Calculated properties

MgAu2ZnIn [P3m1] / r2SCAN+SOC / cell volume V (5 atoms) 96.68 Å³
Hf3Au3Zn3Al2Ga [P-1] / PET-OMat-S (machine-learned potential) / unit cell volume (Z = 2) 417.3 Å³ / volume per atom 17.39 Å³